## FeTa5 in P4/mmm, No. 123
r2SCAN results
cell volume V (Z = 1): 101.3 Å³
volume per atom: 16.88 Å³

## TaSiC2 in R3m, No. 160
r2SCAN results
unit cell volume (hexagonal axes, 12 atoms): 147.1 Å³

## Zr2O in P-3m1, No. 164
r2SCAN results
cell volume V: 48.27 Å³
number of atoms in the cell: 3
volume per atom: 16.09 Å³

## Zn2Pd2MgBa in P-3m1, No. 164
GAM results
unit cell volume: 138.9 Å³
number of atoms in the cell: 6

## c-zirconia
optB88-vdW results
cell volume (12 atoms): 134.1 Å³

## epsilon-tellurium tetraiodide
PET-MAD-S 1.6+D3(BJ) (machine-learned potential) results
unit cell volume: 3352 Å³
number of atoms in the cell: 80

## trirutile zinc antimonate
r2SCAN results
conventional cell volume (18 atoms): 204.5 Å³

## magnesium oxide in P4_2/mnm, No. 136
rigid-ion Morse (force field) results
volume of the unit cell (8 atoms): 100.9 Å³

## SiAl7 in P4/mmm
PET-OMAD-S (machine-learned potential) results
unit cell volume (8 atoms): 126.6 Å³

## Ta2BiInO8 in P-1, No. 2
vdW-DF3-opt1 results
volume of the conventional unit cell: 304.8 Å³
number of formula units Z: 2

## GeSiN2O in Cm, No. 8
PET-OMAD-S (machine-learned potential) results
unit-cell volume: 256.2 Å³
number of formula units Z: 4

## MgLa6Ge2S14 in P3, No. 143
r2SCAN results
unit cell volume: 547.4 Å³
number of formula units Z: 1
volume per atom: 23.80 Å³

## Ga2Ni2NbTa in P-4m2, No. 115
HSE06 results
unit cell volume: 92.39 Å³
number of formula units Z: 1

## Y4TeSe5 in C2/m
r²SCAN+rVV10 results
cell volume: 597.2 Å³
number of atoms in the cell: 20
volume per atom: 29.86 Å³

## tantalum monosulfide in R-3m, No. 166
r2SCAN results
cell volume V (hexagonal axes, 12 atoms): 237.2 Å³

## CuNiCo2O4 in P2/m
PBEsol results
volume of the conventional unit cell: 75.91 Å³
number of atoms in the cell: 8

## RhNaK2H6 in P-3m1, No. 164
MACE-MPA-0 (machine-learned potential) results
unit cell volume (10 atoms): 165.6 Å³

## HgCsBr3 in Pm-3m, No. 221
PET-OMat-S (machine-learned potential) results
volume of the conventional unit cell: 183.9 Å³
number of atoms in the cell: 5

## Ag2MgSiSe4 in I-42m, No. 121
r2SCAN results
volume of the conventional unit cell: 402.0 Å³
number of formula units Z: 2

## wolframite-type scandium niobate in P2/c, No. 13
PBEsol results
cell volume (Z = 2): 138.4 Å³

## HgCaBr2 in R-3m, No. 166
r2SCAN results
unit cell volume (hexagonal axes): 503.8 Å³
number of atoms in the cell: 12

## Pb7STe6 in C2/m, No. 12
SevenNet-0 (machine-learned potential) results
unit-cell volume: 955.9 Å³
number of atoms in the cell: 28

## SrTiN2 in P4/nmm
PET-OMat-S (machine-learned potential) results
volume of the unit cell: 118.0 Å³
number of atoms in the cell: 8
volume per atom: 14.75 Å³

## Sb3Ga2PAs4 in R3m, No. 160
PBE+D3(BJ) results
remark: doubtful: the cells may differ in a second way, such as a distortion that only some of them made, so their differences needn't come from the stated change
unit cell volume (hexagonal axes, 30 atoms): 721.4 Å³

## CdSbS2Br in C2/m, No. 12
PBE results
cell volume V: 519.8 Å³
number of atoms in the cell: 20

## Sn4Au3 in C2/m, No. 12
HSE06 results
cell volume V: 336.0 Å³
number of formula units Z: 2

## In2Ca2Sr2N in I4_1/amd, No. 141
MACE-MPA-0 (machine-learned potential) results
cell volume V (Z = 4): 770.2 Å³

## strontium carbonate in C2/m, No. 12
PBEsol results
unit-cell volume: 265.4 Å³
number of formula units Z: 4

## Pd2Zr in Fmmm, No. 69
r2SCAN results
unit cell volume: 206.0 Å³
number of atoms in the cell: 12
volume per atom: 17.17 Å³

## zinc blende germanium carbide
PBEsol results
volume of the unit cell (8 atoms): 95.05 Å³

## BiZnBr in Cmcm, No. 63
r²SCAN+D3(BJ) results
volume of the conventional unit cell: 372.8 Å³
number of formula units Z: 4

## wurtzite indium antimonide in P6_3mc, No. 186
PBE results
volume of the conventional unit cell (4 atoms): 145.8 Å³